BaCaCu2O4 in P4/mmm; r2SCAN+U (remark: without scattering by spins); lattice thermal conductivity along a at 300 K by the Boltzmann equation in r2SCAN+U: 7.60 W/(m K); lattice thermal conductivity along b at 300 K by the Boltzmann equation in r2SCAN+U: 7.60 W/(m K); lattice thermal conductivity along c at 300 K by the Boltzmann equation in r2SCAN+U: 3.00 W/(m K); lattice thermal conductivity in its best direction at 300 K by the Boltzmann equation in r2SCAN+U: 7.60 W/(m K); mean lattice thermal conductivity with one isotope of each element at 300 K by the Boltzmann equation in r2SCAN+U: 6.14 W/(m K)